Calculated properties

DFT-r2SCAN gives Cs2PaNp3O12 (space group P-1, triclinic) a net spin moment with SOC of 1.85 μB per formula unit. DFT-r2SCAN predicts that Ti8NiSn2 (space group Cm) has a net spin moment with SOC of 0.38 μB per formula unit. r²SCAN+rVV10 gives Sr6As2PTe (space group P21/c, monoclinic) a net spin moment with SOC of 0.97 μB per formula unit. r²SCAN+rVV10 predicts that Ba4SbP2 (space group I-42d) has a net spin moment with SOC of 0.00 μB per formula unit.